DFT results

| formula | space group | functional | spin polarisation at Fermi level [%] |
|---|---|---|---|
| Ba$_{6}$Ru$_{3}$O$_{14}$ | P3 | r²SCAN | -100 |
| Ni$_{4}$In$_{2}$N | I4/mmm | r²SCAN | -3 |